At the rigid-ion Morse (force field) level, GeSi3O8 (space group C2, No. 5) shows a volume of the conventional unit cell of 347.7 Å³ and a number of formula units Z of 2.
At the PET-OMAD-S (machine-learned potential) level, In2Al5As4P3 (space group R3m, No. 160) shows a volume of the conventional unit cell (hexagonal axes) of 974.5 Å³, a number of formula units Z of 3 and a volume per atom of 23.20 Å³.
At the DFT-r2SCAN level, InGa3Al2P6 (space group P3m1) shows a volume of the conventional unit cell (12 atoms) of 254.7 Å³.
According to DFT (LDA), CdZn3S3Se (space group P3m1, No. 156) has a volume of the conventional unit cell of 163.2 Å³ and a number of formula units Z of 1.